First-principles data

crystal & space group & theory & unit-cell volume [Å³] & number of atoms in the cell \\
\hline
Ga1 In1 Po1 Se2 & Cc, no. 9 & PET-MAD-S 1.6+D3(BJ) (machine-learned potential) & 622.8 & 20 \\